According to r2SCAN, Cs2PdAuO4 in Amm2 has a depth of the other spin channel's band edge below the valence band maximum of 0.22 eV and an opposite-spin conduction band edge above the CBM of 1.80 eV.
According to r2SCAN+rVV10, Rb4Ac3PuTe8 in R-3m has a depth of the other spin channel's band edge below the valence band maximum of 0.39 eV and an opposite-spin conduction band edge above the CBM of 0.91 eV.